Simulation summary

yttrium hexaboride (YB6) (Pm-3m)
functional: CHGNet 0.3.0 (machine-learned potential)
volume of the conventional unit cell: 69.04 Å³
number of atoms in the cell: 7

Mo4Nb7Ta (I4/mmm)
functional: DFT (PBEsol)
volume of the conventional unit cell: 400.5 Å³
number of formula units Z: 2

MgSO4 (Pmn21)
functional: DFT (LDA)
volume of the conventional unit cell (Z = 2): 123.2 Å³

AlIn5N6 (Cm)
functional: DFT (r2SCAN)
volume of the conventional unit cell: 352.2 Å³
number of formula units Z: 2

Zr9Mo4Fe (P63/mmc)
functional: DFT (r2SCAN)
volume of the conventional unit cell: 564.2 Å³
number of formula units Z: 2

La2CoO3F3 (C2/c)
functional: DFT (r2SCAN)
volume of the conventional unit cell: 462.2 Å³
number of formula units Z: 4
volume per atom: 12.84 Å³

GaIn2P3 (P3m1)
functional: DFT (PBE)
volume of the conventional unit cell (6 atoms): 147.4 Å³

AlTi2C (R3m)
functional: HSE12
volume of the conventional unit cell (hexagonal axes, 12 atoms): 163.6 Å³

ordered Mg0.25Cd0.5Hg0.25Se (P3m1)
functional: r2SCAN+D3(BJ)
volume of the conventional unit cell: 223.5 Å³
number of atoms in the cell: 8
volume per atom: 27.94 Å³

Ir5In3S12 (Cc)
functional: r2SCAN+rVV10
volume of the conventional unit cell (Z = 4): 1606 Å³

Ba3SnNb2O9 (P4/mmm)
functional: DFT (PBEsol)
volume of the conventional unit cell (Z = 1): 205.9 Å³
volume per atom: 13.72 Å³

Ga2Sc3N5 (C2/m)
functional: PET-OMAD-S+D3(BJ) (machine-learned potential)
volume of the conventional unit cell: 205.3 Å³
number of formula units Z: 2